Simulation summary

| compound | symmetry | theory | result |
|---|---|---|---|
| Na3Am2(BO3)3 | Amm2, no. 38 | r²SCAN | unit cell volume (Z = 2) 404.3 Å³; volume per atom 11.89 Å³ |
| MnCoAs | F-43m, no. 216 | GGA-PBE | unit-cell volume (Z = 4) 170.1 Å³ |
| AuAg | R-3m | EAM (force field) | volume of the conventional unit cell (hexagonal axes) 100.6 Å³; number of formula units Z 3 |
| TaSnTe4 | P-6m2, no. 187 | rev-vdW-DF2 | unit cell volume 175.2 Å³; number of formula units Z 1 |
| ZrTiPt10 | C2/m | EAM (force field) | conventional cell volume 381.6 Å³; number of atoms in the cell 24 |
| NaSbIF3 | P-1, no. 2 | r²SCAN | unit cell volume (12 atoms) 246.4 Å³; volume per atom 20.53 Å³ |
| chalcopyrite LiInTe2 | I-42d | HSE | volume of the conventional unit cell 531.0 Å³; number of formula units Z 4 |
| SbO(PO4) | C2/c, no. 15 | r²SCAN | volume of the unit cell 348.9 Å³; number of formula units Z 4 |